DFT results

| Formula | Symmetry | Case | Method | Remark | Result |
|---|---|---|---|---|---|
| zircon-type scandium vanadate | - | vacant Sc site (Va_Sc), at the allowed chemical potentials that minimize its formation energy | r2SCAN with HSE06 band edges | - | formation energy with Fermi level at valence band top (charge +1) 5.17 eV; formation energy with Fermi level at valence band top (charge 0) 6.67 eV; formation energy with Fermi level at valence band top (charge -1) 7.57 eV; formation energy with Fermi level at valence band top (charge -3) 10.82 eV |
| Ni(NH2SO3)2·4H2O | P-1 | - | r2SCAN+U+rVV10 shifted to the HSE06 gap | - | onset of direct absorption at 1 per μm 6.58 eV; computed onset above band gap 0.69 eV; onset of direct absorption at 10 per μm 6.92 eV; direct absorption at 589 nm 0.00 per μm; efficiency of an ideal solar cell 0.5 μm thick by direct absorption 0.0 % |
| Ra2InSbO6 | Fm-3m | - | r²SCAN | - | highest NQR line (O) 2.23 MHz |
| TlCuPSe3 | P2_1/c | - | HSE | - | computed band gap 2.34 eV |
| Mn3Fe3Ga2 | Pmmm | - | r²SCAN | - | elastic constant (C44) 89.7 GPa; elastic constant (C55) 93.9 GPa; elastic constant (C66) 142 GPa |
| LaPd2Cu | Pnma | - | r²SCAN | - | electrons per atom (filled shells, Cu 3d) 9.7; band centre from the Fermi level (filled shells, Cu 3d) -2.93 eV |
| CsSnBi | P6_3mc | - | r²SCAN | - | volume 44.0 Å³/atom |
| Cd3Se2S | Cc | vacant Se site (Va_Se), Wyckoff position 4a at (0.38, 0.08, 0.13), chemical potentials most favourable to the defect | r2SCAN+rVV10 with HSE06 band edges | - | formation energy with Fermi level in mid gap 1.22 eV |
| CaZn2Sb2 | P-3m1 | substitutional Li impurity at the Ca site (Li_Ca), at the allowed chemical potentials that minimize its formation energy | r2SCAN+rVV10 with HSE06 band edges | - | formation energy with Fermi level at valence band top (charge 0) 0.15 eV; formation energy with Fermi level at valence band top (charge -1) 0.16 eV |
| C5H4N2O3Se2 | P-1 | - | HSE06+D3 | - | volume 12.1 Å³/atom |
| Nb2MoTe6 | C2/m | - | r2SCAN+rVV10 | - | elastic constant (C11) 50.1 GPa; elastic constant (C12) 15.0 GPa; elastic constant (C13) 37.1 GPa; elastic constant (C22) 115 GPa; elastic constant (C23) 23.5 GPa; elastic constant (C33) 68.5 GPa |
| V5Cr4Fe | P4/mmm | - | r²SCAN | - | plasma frequency 4.80 eV; rms Fermi velocity 3.94 ×10⁵ m/s; resistivity times mean free path 9.31 ×10⁻¹⁶ Ω m²; lowest plasma frequency 4.08 eV; highest plasma frequency 5.13 eV; resistivity times mean free path along best axis 8.01 ×10⁻¹⁶ Ω m² |
| Rb2Y2PtO6 | C2/m | - | r²SCAN | - | formation energy -2.33 eV/atom |
| InGaP2(112) [zincblende (110)] on top of CdSnP2(110), fit 3 | - | - | HSE | not checked against measurements | valence offset (film less substrate) -0.08 eV; conduction offset (film less substrate) 0.52 eV |
| MgMnF6 | P312 | - | GW (G0W0@r2SCAN) | - | computed band gap 6.34 eV |
| Na2Ag3Zn | R-3m | - | r²SCAN | - | formation energy -0.09 eV/atom |
| CdGaAsS | R3m | substitutional Si impurity at the Ga site (Si_Ga), at the allowed chemical potentials that minimize its formation energy | r2SCAN with HSE06 band edges | - | formation energy with Fermi level at valence band top (charge +1) -0.68 eV; formation energy with Fermi level at valence band top (charge 0) 0.70 eV |
| Ni3Sb on AlGaN2(0001) | - | - | r²SCAN | - | interface energy 1.52 J/m² |
| Sc3RhCu2 | P-3m1 | - | r²SCAN | - | permittivity at 633 nm (ε1) -2.8; permittivity at 633 nm (ε2) 7.8 |
| IrAl6Si2 | P-62m | - | GGA-PBEsol | - | lowest optical phonon at the zone centre (negative if imaginary) 113.6 cm⁻¹ |
| YAgAu4Al2 | R-3m | - | r²SCAN | - | width of hyperbolic range 0.00 eV; mean interband ε2 from 800 to 2500 nm 50 |
| BaCu2Te2 | P-3m1 | at the lattice parameters of SrCu2Te2 | GGA-PBEsol | without LO-TO splitting | highest zone-center phonon frequency 176 cm-1 |
| α-aluminum oxide | R-3c | Hf–C defect pair (Hf_Al–C_Al) | r²SCAN | - | binding energy (positive if they attract) (C_Al(+1) + Hf_Al(+1) → C_Al–Hf_Al(+2)) 0.71 eV |
| SrTlB2O6 | R-3 | - | LDA | - | density of states within about 0.2 eV of the Fermi level 0.473 states/eV per atom |
| Nb3Au2 | I4/mmm | substitutional Co impurity at the Au site (Co_Au), sublattice concentration 1/10 | r²SCAN | - | lattice constant a 3.381 Å; lattice constant c 15.27 Å; mean distance from the doped site to its 14 nearest neighbours 2.981 Å; change in volume per atom -1.313 % |
| Cd5(BO3)3F | Cm | - | r²SCAN | signs depend on the cell's orientation | piezoelectric strain coefficient (d11) 1.4 pC/N; piezoelectric strain coefficient (d12) 5.3 pC/N; piezoelectric strain coefficient (d13) -3.4 pC/N; piezoelectric strain coefficient (d15) 0.1 pC/N; piezoelectric strain coefficient (d24) 10.4 pC/N; piezoelectric strain coefficient (d26) 18.6 pC/N |
| C7H4Cu2N6 | P2_12_12_1 | - | HSE | - | computed band gap 3.02 eV |
| TmAgSn | P6_3mc | conduction electrons | r2SCAN + spin-orbit coupling | The undoped crystal's own electrons and holes change the coefficient by 10 μV/K or more up to 10²¹ per cm³ at 300 K, up to 10²¹ at 600 K and up to 10²¹ at 900 K, and the second set's often at heavier doping and lower temperature too. Those values hang on the overlap, and on giving electrons and holes the same relaxation time. r2SCAN can close a real gap. In the DFT code and without spin-orbit coupling, HSE06 gives these bands no gap | Seebeck coefficient at 300 K (doping 1e+18 per cm³) -14 μV/K; Seebeck coefficient at 300 K (doping 1e+19 per cm³) -14 μV/K; Seebeck coefficient at 300 K (doping 1e+20 per cm³) -13 μV/K; Seebeck coefficient at 300 K (doping 1e+21 per cm³) -12 μV/K |
| CsZnP | I4/mmm | - | HSE | - | volume 43.3 Å³/atom |
| CmBS3 | Pna2_1 | - | r²SCAN | - | hole mass (along c) 1.3 m_e; hole mass (along a) 4.0 m_e; hole mass (along b) 5.3 m_e |
| ScVO2(SeO3)2 | P2_1/c | substitutional Cr impurity at the Sc site (Cr_Sc) | r2SCAN with HSE06 band edges | - | transition level above valence band (+2/+1) 0.11 eV; transition level below conduction band (+2/+1) 3.85 eV; transition level above valence band (+1/0) 0.94 eV; transition level below conduction band (+1/0) 3.02 eV; transition level above valence band (0/-1) 3.16 eV |
| YGaI4 | C2/m | - | r2SCAN+rVV10 | - | energy above hull 54 meV/atom; cohesive energy 3.35 eV/atom; density 4.62 g/cm³; formation energy with spin-orbit coupling -1.136 eV/atom |